First-principles data

ScMg<sub>2</sub>Ga<sub>3</sub> (#123)
functional: r2SCAN
volume of the conventional unit cell (6 atoms): 110.8 Å³

defect chalcopyrite CdIn<sub>2</sub>Te<sub>4</sub> (#82)
functional: PBE
unit cell volume (Z = 2): 521.3 Å³

Ca<sub>2</sub>SnTe<sub>3</sub> (#71)
functional: vdW-DF2
volume of the unit cell (Z = 2): 427.4 Å³

Zr<sub>2</sub>Ti<sub>3</sub>Si<sub>4</sub> (#14)
functional: r2SCAN
volume of the unit cell (18 atoms): 292.0 Å³

Cr<sub>2</sub>HfZr<sub>2</sub>S<sub>8</sub> (#12)
functional: LDA
cell volume V: 474.0 Å³
number of atoms in the cell: 26
volume per atom: 18.23 Å³

LaFeSi<sub>2</sub> (#12)
functional: r2SCAN
volume of the unit cell: 144.5 Å³
number of formula units Z: 2

PdNi3SiGe3 (Pm)
functional: MACE-MPA-0 (machine-learned potential)
unit cell volume (8 atoms): 111.9 Å³
volume per atom: 13.98 Å³

Ti<sub>4</sub>Cr<sub>4</sub>CN<sub>3</sub> (#107)
functional: r2SCAN+rVV10
volume of the conventional unit cell: 248.7 Å³
number of formula units Z: 2

rock salt HfC
functional: r2SCAN+rVV10
conventional cell volume (8 atoms): 99.28 Å³

CaLa<sub>2</sub>ZrO<sub>6</sub> (#148)
functional: r2SCAN
volume of the conventional unit cell (hexagonal axes, Z = 3): 446.2 Å³
volume per atom: 14.87 Å³

K2Na2Pb2P3N (Fmm2)
functional: PET-MAD-S 1.6 (machine-learned potential)
volume of the unit cell (Z = 4): 1145 Å³

SnO2 (P42/nmc)
functional: PBE
cell volume V (Z = 2): 72.73 Å³

MgAl2ZrO6 (P4/mmm)
functional: SCAN
unit cell volume (10 atoms): 94.41 Å³

ZrTiAg2In2 (P-4m2)
functional: HISS
unit cell volume: 129.3 Å³
number of atoms in the cell: 6
volume per atom: 21.55 Å³

Zr<sub>2</sub>Al (#140)
functional: SevenNet-l3i5 (machine-learned potential)
cell volume V: 253.5 Å³
number of atoms in the cell: 12
volume per atom: 21.12 Å³

CaAl2Si2-type BaCd2As2 (P-3m1)
functional: PET-OMAD-S (machine-learned potential)
volume of the unit cell (5 atoms): 133.8 Å³